When Ag2 Eu1 Ge1 Se4 (I222) is calculated with r2SCAN+rVV10, the field gradient Vzz (Ge) is 1.64 ×10²¹ V/m², the field gradient's asymmetry (Ge) is 0.19, the quadrupole coupling size (Ge) is 7.78 MHz, the highest NQR line (Ge) is 1.29 MHz, the field gradient Vzz (Se) is 28.4 ×10²¹ V/m² and the field gradient's asymmetry (Se) is 0.55.
When Br3 Cs1 (Pnma) is calculated with r2SCAN+rVV10, the field gradient Vzz (Cs) is 2.49 ×10²¹ V/m², the field gradient's asymmetry (Cs) is 0.88, the quadrupole coupling size (Cs) is 0.206 MHz and the highest NQR line (Cs) is 0.041 MHz.
We ran r2SCAN+rVV10 on Br3 H1 Sr1 (Pna2_1) and found that its field gradient Vzz (Sr) is 1.94 ×10²¹ V/m², its field gradient's asymmetry (Sr) is 0.89, its quadrupole coupling size (Sr) is 14.3 MHz, its highest NQR line (Sr) is 2.23 MHz, its field gradient Vzz (H) is 1.12 ×10²¹ V/m² and its field gradient's asymmetry (H) is 0.00.
We ran r2SCAN+rVV10 on Ag2 Cl8 Hf1 K1 (P-1) and found that its field gradient Vzz (Hf) is -9.47 ×10²¹ V/m², its field gradient's asymmetry (Hf) is 0.36, its quadrupole coupling size (Hf) is 772 MHz and its highest NQR line (Hf) is 163 MHz.
When Cu2 Hg1 Se2 Si1 Te2 (Fmm2) is calculated with r2SCAN+rVV10, the field gradient Vzz (Cu) is 0.84 ×10²¹ V/m², the field gradient's asymmetry (Cu) is 0.12, the quadrupole coupling size (Cu) is 4.47 MHz, the highest NQR line (Cu) is 2.24 MHz and the field gradient Vzz (Si) is 0.22 ×10²¹ V/m².
When Bi1 I1 O3 Te1 (P2_1/c) is calculated with r2SCAN+rVV10, the field gradient Vzz (Bi) is 16.7 ×10²¹ V/m², the field gradient's asymmetry (Bi) is 0.68, the quadrupole coupling size (Bi) is 171 MHz, the highest NQR line (Bi) is 27.4 MHz, the field gradient Vzz (Te) is -48.9 ×10²¹ V/m² and the field gradient's asymmetry (Te) is 0.22.
When Cr1 Pt4 Rh4 (I4/mmm) is calculated with DFT (r2SCAN), the field gradient Vzz (Cr) is -0.47 ×10²¹ V/m², the field gradient's asymmetry (Cr) is 0.00, the quadrupole coupling size (Cr) is 1.71 MHz, the highest NQR line (Cr) is 0.855 MHz and the field gradient's asymmetry (Rh) is 0.95.
We ran r2SCAN+rVV10 on Ag1 Br5 Cs2 Pd1 (P4/mmm) and found that its field gradient Vzz (Cs) is 3.32 ×10²¹ V/m², its field gradient's asymmetry (Cs) is 0.34, its quadrupole coupling size (Cs) is 0.275 MHz, its highest NQR line (Cs) is 0.058 MHz, its field gradient Vzz (Ag) is -8.56 ×10²¹ V/m² and its field gradient's asymmetry (Ag) is 0.00.
We ran DFT (r2SCAN) on Ca2O(SO4) (C2/m) and found that its field gradient Vzz (S) is -1.44 ×10²¹ V/m², its field gradient's asymmetry (S) is 0.66, its quadrupole coupling size (S) is 2.41 MHz and its highest NQR line (S) is 1.29 MHz.
We ran DFT (r2SCAN) on Ag3 Br2 F6 Ti1 (C2/m) and found that its field gradient Vzz (Ti) is 1.92 ×10²¹ V/m², its field gradient's asymmetry (Ti) is 0.80, its quadrupole coupling size (Ti) is 11.5 MHz, its highest NQR line (Ti) is 2.29 MHz, its field gradient Vzz (Br) is 23.1 ×10²¹ V/m² and its field gradient's asymmetry (Br) is 0.22.
We ran DFT (r2SCAN) on Al2 Ir3 La1 (P6/mmm) and found that its field gradient Vzz (La) is 8.19 ×10²¹ V/m², its field gradient's asymmetry (La) is 0.00, its quadrupole coupling size (La) is 40.8 MHz, its highest NQR line (La) is 8.74 MHz, its field gradient Vzz (Al) is -2.84 ×10²¹ V/m² and its field gradient's asymmetry (Al) is 0.00.
When Mn4 Ta3 W1 (Pmmm) is calculated with DFT (r2SCAN), the field gradient Vzz (W) is -2.64 ×10²¹ V/m² and the field gradient's asymmetry (W) is 0.73.
We ran DFT (r2SCAN) on Be1 Eu1 H4 (Pnma) and found that its field gradient Vzz (Eu) is -3.93 ×10²¹ V/m², its field gradient's asymmetry (Eu) is 0.60, its quadrupole coupling size (Eu) is 85.8 MHz, its highest NQR line (Eu) is 24.3 MHz, its field gradient Vzz (Be) is -0.15 ×10²¹ V/m² and its field gradient's asymmetry (Be) is 0.27.
When Co2PdPt4Cu (P4mm) is calculated with DFT (r2SCAN), the field gradient Vzz (Pd) is -0.54 ×10²¹ V/m², the field gradient's asymmetry (Pd) is 0.00, the quadrupole coupling size (Pd) is 8.66 MHz, the highest NQR line (Pd) is 2.60 MHz, the field gradient Vzz (Cu) is -0.41 ×10²¹ V/m² and the field gradient's asymmetry (Cu) is 0.00.
We ran r2SCAN+rVV10 on In2 Mg3 S6 (R3) and found that its field gradient Vzz (Mg) is -1.22 ×10²¹ V/m², its field gradient's asymmetry (Mg) is 0.13, its quadrupole coupling size (Mg) is 5.87 MHz and its highest NQR line (Mg) is 1.76 MHz.
When Ag1 Ce1 O8 Pa2 (F222) is calculated with DFT (r2SCAN), the field gradient Vzz (Ag) is -9.48 ×10²¹ V/m² and the field gradient's asymmetry (Ag) is 0.81.